[rev-vdW-DF2] beta-Ti3Au (Pm-3n, no. 223): magnetic moment = 0.00 μB/formula unit
[HSE06 hybrid DFT] Zn12TiS13 (R3, no. 146) (remark: the magnetic order is undecided): magnetic moment = 2.00 μB/formula unit
[WC] Co7AuIn4 (P2/m, no. 10) (remark: another spin order may be lower): magnetic moment = 7.68 μB/formula unit
[r2SCAN meta-GGA] TiSnO4 (Cmmm, no. 65): magnetic moment = 0.00 μB/formula unit
[r2SCAN meta-GGA] Bi4Ti3O12 (I-43d): magnetic moment = 0.00 μB/formula unit
[PBEsol+SOC] UAs (Pm-3m, no. 221): magnetic moment = 2.34 μB/formula unit
[r2SCAN meta-GGA] K2Si2O5 (I2_13, no. 199): magnetic moment = 0.00 μB/formula unit
[r²SCAN+rVV10] K2NiC25N(PF6)F4 (P1) (remark: the magnetic order is undecided): magnetic moment = 2.0 μB/formula unit
[r2SCAN meta-GGA] TlBiO3 (R3c, no. 161): magnetic moment = 0.00 μB/formula unit
[r2SCAN meta-GGA] LiRh(CO3)2 (R-3, no. 148): magnetic moment = 0.00 μB/formula unit
[HSE06 hybrid DFT] BiTiOsO6 (Pna21): magnetic moment = 0.00 μB/formula unit
[r2SCAN meta-GGA] CrVN2 (P4/mmm): magnetic moment = 1.26 μB/formula unit